Simulation summary

compound  symmetry  theory  mean Al–neighbor distance (4 nearest neighbors) [Å]
In2Al5GaAs8  Imm2  DFT (r2SCAN)  2.472